Simulation summary

r2SCAN+rVV10 with HSE06 band edges gives SrN₂O₆ (100) (Pa-3) on a SnO (001) (P4/nmm) substrate a valence offset (film less substrate) of -4.88 eV and a conduction offset (film less substrate) of 0.65 eV. hybrid DFT (HSE06) gives erbium pyrogermanate (Er₂Ge₂O₇) (remark: 4f levels left out) a calculated least direct gap of 5.77 eV. DFT (r2SCAN) gives Sr₃ScHf₂O₉ in P-3m1 a mean field temperature of 112 K, a Curie Weiss temperature of 112 K and a magnon bandwidth of 774 meV. DFT (r2SCAN) gives Y₂CuAg₃ in P4mm a mean Bader charge (Y) of 1.64 e, a mean Bader charge (Cu) of -0.76 e and a mean Bader charge (Ag) of -0.84 e. BEEF-vdW predicts that Sc₂TeS in R3m ((11-20) plane strained biaxially by -2%) has a volume of 20.8 Å³ per atom. HSE06 with spin–orbit coupling predicts that conduction electrons in beta-BaMo₂TeO₉ (remark: The electrons are so heavy that they may hop rather than move in bands, which the calculation assumes) has a Seebeck coefficient at 900 K (doping 1e+18 per cm³) of -820 μV/K, a Seebeck coefficient at 900 K (doping 1e+19 per cm³) of -622 μV/K, a Seebeck coefficient at 900 K (doping 1e+20 per cm³) of -423 μV/K and a Seebeck coefficient at 900 K (doping 1e+21 per cm³) of -219 μV/K. r2SCAN with spin–orbit coupling predicts that holes in BaPd2S4 in P21/m (remark: The undoped crystal's own electrons and holes change the coefficient by 10 μV/K or more up to 10¹⁸ per cm³ at 900 K, and the second set's often at heavier doping and lower temperature too. Those values hang on the gap, and on giving electrons and holes the same relaxation time. r2SCAN usually makes a gap too narrow. HSE06 gives these bands a gap of 1.78 eV) has a highest power factor over relaxation time (300 K) of 14 ×10¹⁰ W/(m K² s), a highest power factor over relaxation time (600 K) of 24 ×10¹⁰ W/(m K² s) and a highest power factor over relaxation time (900 K) of 30 ×10¹⁰ W/(m K² s). DFT (r2SCAN) predicts that Ta₂Rh₉Zn in P4/mmm has a mean Bader basin volume (Ta) of 11.9 Å³, a mean Bader basin volume (Rh) of 15.1 Å³ and a mean Bader basin volume (Zn) of 10.7 Å³. DFT (r2SCAN) gives C15b PrMgNi₄ a highest mode slope of 5.7 cm-1/GPa, a highest mode Gruneisen parameter of 2.63, a least Gruneisen parameter of modes from 50 cm-1 of 0.4 and a bulk modulus of 123 GPa. DFT (r2SCAN) gives TaRhIrCu in F-43m a colour CIELAB (L*) of 76, a colour CIELAB (a*) of 5, a colour CIELAB (b*) of -4 and a colour CIELAB (C*) of 7. DFT (r2SCAN) gives Sc₃Cu₄Ga₂ in C2/m an electrons per atom (filled shells, Sc 3d) of 1.9, a band centre from the Fermi level (filled shells, Sc 3d) of -1.99 eV, an electrons per atom (filled shells, Cu 3d) of 9.7, a band centre from the Fermi level (filled shells, Cu 3d) of -3.29 eV, an electrons per atom (filled shells, Ga 4s) of 1.3 and a band centre from the Fermi level (filled shells, Ga 4s) of -6.64 eV. r2SCAN+U gives BiCoSbO₆ in P4₂nm (temperature: 300 K) a median free path (heat carriers) of 73 nm, a median speed (heat carriers) of 3.1 km/s and a median lifetime (heat carriers) of 20 ps. r2SCANh gives Mg₂CrNb₂O₈ in C2/c a magnetic moment of 0.00 μB per atom. DFT (r2SCAN) predicts that Au₄Ga₂Sn in Cmmm has a resistivity times mean free path along worst axis of 12.2 ×10⁻¹⁶ Ω m². DFT (r2SCAN) predicts that OsO(PO4) in C2/c has a magnetic moment of 0.00 μB per atom. r2SCAN+U+rVV10 predicts that Ba₂MnCl₆ in P2₁/c has a magnetic moment of 0.00 μB per atom. r2SCAN+U gives Rb₂WCl₂F₄ in C2/m a hole mass (along b) of 10 m_e and a hole mass (along c) of 35 m_e. r2SCAN+U predicts that Pb2CrF7 in P21/c has an other spins edge below the valence band top of 1.02 eV and an other spins edge above the conduction band bottom of 0.71 eV. DFT (r2SCAN) predicts that TaV₂B₄ in Immm has a reflectance (450 nm) of 49 %, a reflectance (550 nm) of 51 %, a reflectance (633 nm) of 55 % and a reflectance (650 nm) of 56 %. hybrid DFT (HSE06) gives interstitial titanium (Tiᵢ) diffusion in orthorhombic yttrium fluoride (charge state +4) a migration barrier (along [0 1 0]) of 1.40 eV. DFT (r2SCAN) predicts that LaY₅S₆ in C2/m has a resistivity times mean free path along worst axis of 12.2 ×10⁻¹⁶ Ω m². r2SCAN with spin–orbit coupling gives hole-type charge carriers in NaSmTe₂ in R-3m (remark: The undoped crystal's own electrons and holes change the coefficient by 10 μV/K or more up to 10¹⁸ per cm³ at 900 K, and the second set's often at heavier doping and lower temperature too. Those values hang on the gap, and on giving electrons and holes the same relaxation time. r2SCAN usually makes a gap too narrow. In the DFT code and without spin-orbit coupling, HSE06 gives these bands a gap of 1.72 eV) a highest power factor over relaxation time (with a coefficient of at least 100 microvolt per K, 300 K) of 6.0 ×10¹⁰ W/(m K² s). r2SCAN+rVV10 gives CuInS₂ (101) (I-42d) grown on CuAlSe₂ (101) (I-42d) a work of separation of 1.37 J/m², a shortest distance across of 2.25 Å and an interface dipole of 0.18 eV. v2-sregTM gives Rh₂PtIn in I4/mmm a density of states within about 0.4 eV of the Fermi level of 1.083 states/eV per atom.